Simulation summary

compound, symmetry, method, remark, result
rhombohedral SrAl2Sb2 (strontium aluminum antimonide), "R-3m, No. 166", HSE06 with spin–orbit coupling, -, undoped Seebeck coefficient (300 K) 53 μV/K; undoped Seebeck coefficient (900 K) -36 μV/K
Ge3Te2Se, P3m1, r²SCAN with spin–orbit coupling, "The undoped crystal's own electrons and holes change the coefficient by 10 μV/K or more up to 10¹⁸ per cm³ at 600 K and up to 10¹⁹ at 900 K, and the second set's often at heavier doping and lower temperature too. Those values, of which some even have their sign reversed, hang on the gap, and on giving electrons and holes the same relaxation time. r2SCAN usually makes a gap too narrow. HSE06 gives these bands a gap of 0.57 eV", "undoped Seebeck coefficient (a, 300 K) 201 μV/K; undoped Seebeck coefficient (a, 600 K) 32 μV/K; undoped Seebeck coefficient (c, 600 K) -389 μV/K; undoped Seebeck coefficient (c, 900 K) -251 μV/K"
tetragonal Ba2HfS4 (barium hafnium sulfide), "I4/mmm, No. 139", r²SCAN with spin–orbit coupling, "The undoped crystal's own electrons and holes change the coefficient by 10 μV/K or more up to 10¹⁸ per cm³ at 900 K, and the second set's often at heavier doping and lower temperature too. Those values hang on the gap, and on giving electrons and holes the same relaxation time. r2SCAN usually makes a gap too narrow. HSE06 gives these bands a gap of 1.62 eV", undoped Seebeck coefficient (600 K) -651 μV/K; undoped Seebeck coefficient (900 K) -477 μV/K
monoclinic Ir4Si5 (iridium silicide), "P2_1/m, No. 11", r²SCAN with spin–orbit coupling, "The undoped crystal's own electrons and holes change the coefficient by 10 μV/K or more up to 10²¹ per cm³ at 300 K, up to 10²¹ at 600 K and up to 10²¹ at 900 K, and the second set's often at heavier doping and lower temperature too. Those values, of which some even have their sign reversed, hang on the overlap, and on giving electrons and holes the same relaxation time. HSE06 gives these bands no gap", undoped Seebeck coefficient (300 K) -1 μV/K; undoped Seebeck coefficient (600 K) -3 μV/K; undoped Seebeck coefficient (900 K) -4 μV/K